With r²SCAN, we obtain for calcium monophosphide (P6̄2m, hexagonal) a bulk modulus of 56 GPa.
With r²SCAN, we obtain for BaSr₂ZnO₄ (Cmcm, orthorhombic) an elastic constant (C44) of 36.0 GPa, an elastic constant (C55) of 48.2 GPa and an elastic constant (C66) of 47.0 GPa.
Calculations on the rhodium (111)/rock salt-structured barium oxide (001) interface with r2SCAN+rVV10 yield a spacing of 2.37 Å.
With r²SCAN, we obtain for NiPt₃Co₄ (C222, orthorhombic) a lowest optical phonon at the zone centre (negative if imaginary) of 78.19 cm⁻¹.
With r²SCAN, we obtain for SrLaAlS4 (P21/m) (remark: has imaginary modes; without LO-TO splitting) a highest zone-center phonon frequency of 492 cm-1.
With r²SCAN, we obtain for Sr₃Al₂HfO₉ (P3̄m1, trigonal) a shear modulus of 84.7 GPa, a Young's modulus of 217 GPa, a Poisson ratio of 0.28, a density of 5.94 g/cm³, a hydrostatic bulk modulus of 164 GPa and a universal anisotropy index of 0.04.
With HSE06, we obtain for RbLi₂BiBr₃Cl₃ (P1, triclinic) (under biaxial strain of +1% in the (100) plane) a calculated band gap of 4.49 eV.
With r²SCAN, we obtain for HfTa₄W (C2/m, monoclinic) a field gradient Vzz (Hf) of -5.16 ×10²¹ V/m², a field gradient's asymmetry (Hf) of 0.13, a quadrupole coupling size (Hf) of 421 MHz, a highest NQR line (Hf) of 90.0 MHz, a field gradient Vzz (W) of 4.48 ×10²¹ V/m² and a field gradient's asymmetry (W) of 0.61.